Crystal  Symmetry  Functional  Cell volume V (12 atoms) [Å³]
TiCoBi  F-43m  PET-OMat-S (machine-learned potential)  219.5